Computed values

r²SCAN+U+rVV10 predicts that Rb3K3CrBr8 in C2/m, #12 has a ⟨q_Bader⟩(Rb) of 0.84 e, a ⟨q_Bader⟩(K) of 0.84 e, a ⟨q_Bader⟩(Cr) of 1.30 e and a ⟨q_Bader⟩(Br) of -0.79 e. r²SCAN+rVV10 gives Ra4SeS3 in Cmmm, #65 an energy above the convex hull of 5 meV atom⁻¹, a cohesive energy of 4.60 eV/atom, a mass per unit volume of 6.12 g cm⁻³ and a ΔE_f with SOC of -2.274 eV/atom.